{"compound": "CsGdTe2", "space_group": "P6_3/mmc", "method": "r2SCAN+rVV10", "electron mass (in the ab plane) [m_e]": 0.53, "electron mass (along c) [m_e]": 0.68}
{"compound": "orthorhombic calcium ferrate(IV)", "system": "Va_Ca^0, Ca-rich", "method": "r2SCAN+U", "formation energy [eV]": 9.3}
{"compound": "ZnSnBi2", "space_group": "I-42d", "method": "HSE", "calculated band gap [eV]": 0.0}
{"compound": "LaYPd5Ge2", "space_group": "P4/mmm", "method": "r²SCAN", "colour CIELAB (L*)": 82, "colour CIELAB (a*)": -5, "colour CIELAB (b*)": 11, "colour CIELAB (C*)": 12}